DFT results

Sm2Ti2O7 in Fd-3m was studied in HSE06 hybrid DFT (remark: 4f moments left out), where its net spin moment equals 0.00 μ_B/atom.